Calculated properties

* AlBNAs (P-6m2): r2SCAN+D3(BJ)-ATM (remark: doubtful: it relaxed to a cell whose proportions differ from the given one's by over 8%) cell volume (4 atoms) 63.26 Å³, volume per atom 15.82 Å³
* Li2Ba2PAs (Pmm2): PBE cell volume 159.6 Å³, number of atoms in the cell 6
* tetragonal CsAuBr3 perovskite (I4/mmm): r²SCAN cell volume 699.8 Å³, number of formula units Z 4
* Ir5Sc6Sn (Immm, orthorhombic): r²SCAN cell volume 418.8 Å³, number of formula units Z 2
* c-Zr3N4 (I-43d): PBEsol cell volume 301.5 Å³, number of atoms in the cell 28
* VO3 (R-3m): r²SCAN cell volume (hexagonal axes) 148.3 Å³, number of atoms in the cell 12
* zirconium diselenide (P2_1/c, monoclinic): r²SCAN cell volume (12 atoms) 285.9 Å³, volume per atom 23.83 Å³
* RuPtGa2 (P4/mmm): PET-OMat-S (machine-learned potential) cell volume 57.88 Å³, number of formula units Z 1
* Cu2La2NSb2 (I4/mmm, tetragonal): LDA cell volume 297.7 Å³, number of formula units Z 2
* Br4I2MgTh (C2/m, monoclinic): HSE06+D3(BJ) cell volume (Z = 2) 567.4 Å³
* Al3Ga5PSb7 (Pmm2, orthorhombic): r²SCAN cell volume 446.4 Å³, number of atoms in the cell 16
* CdGeLi2Te4 (I-42m, tetragonal): r2SCAN+rVV10 cell volume (16 atoms) 488.5 Å³, volume per atom 30.53 Å³